Crystal; Symmetry; Functional; Remark; Result
orthorhombic InFeSi₂; Cmcm; SevenNet-0 (machine-learned potential); doubtful: it relaxed to a cell whose proportions differ from the given one's by over 8%; "unit cell volume (16 atoms) 248.7 Å³; volume per atom 15.55 Å³"
Na2Ta3W6H11; Imm2; r2SCAN meta-GGA; -; "unit cell volume 458.9 Å³; number of formula units Z 2; volume per atom 10.43 Å³"